First-principles data

ErSH (No. 187) was studied in v2-sregTM (remark: other calculations of this phase find no net moment), where its magnetic moment equals 3.00 μB/formula unit.
Within WC, CoPt (No. 51) (remark: not the ground state) is found to have a total magnetic moment of 0.00 μB per formula unit.
Heusler Ru₂MnGa (No. 225) was studied in PBE0 (remark: in its own antiferromagnetic order), where its net magnetic moment per f.u. equals 0.00 μB.
Within r2SCAN+rVV10, Ga7Te10 (R32) is found to have a magnetic moment of 0.00 μB per formula unit.